Calculated properties

film of rhodium(111) on anatase-type titanium dioxide (101) by r2SCAN+rVV10 => separation between the metal and substrate slabs 1.87 Å
AlGa5N5As [P3m1], at 12 GPa by vdW-DF2 => calculated electronic band gap 0.0 eV